(0 0 1)-oriented Cu1 Nb1 O6 W1 surface (P4̄2₁m), on: cation
functional: r2SCAN
CO adsorption energy at a metal or metalloid cation site: -0.96 eV
H₂O adsorption energy at a metal or metalloid cation site: -0.55 eV
CO adsorption energy minus H₂O adsorption energy on a metal/metalloid cation: -0.42 eV